Calculated properties

HgCu2I3Br (Cm) by r²SCAN+rVV10 shifted to the HSE06 gap → calculated onset above band gap 0.03 eV, onset of direct absorption at 10 per μm 2.47 eV, direct absorption at 589 nm 5.8 per μm, efficiency of an ideal solar cell 0.5 μm thick by direct absorption 27.8 %
mercury ruthenium oxide HgRu2O6 (P-31m) by r²SCAN shifted to the HSE06 gap → calculated onset above band gap 0.25 eV, onset of direct absorption at 10 per μm 1.96 eV, direct absorption at 589 nm 16 per μm, efficiency of an ideal solar cell 0.5 μm thick by direct absorption 24.1 %
strontium indium phosphide SrIn2P2 (R-3m) by r²SCAN+rVV10 shifted to the HSE06 gap → calculated onset above band gap 0.29 eV, onset of direct absorption at 10 per μm 2.54 eV, direct absorption at 589 nm 4.0 per μm, efficiency of an ideal solar cell 0.5 μm thick by direct absorption 23.6 %
sodium lithium technetium oxide Na3Li2TcO6 (C2/m) by r²SCAN shifted to the HSE06 gap → calculated onset above band gap 0.20 eV, onset of direct absorption at 10 per μm 2.99 eV, direct absorption at 589 nm 0.00 per μm, efficiency of an ideal solar cell 0.5 μm thick by direct absorption 6.0 %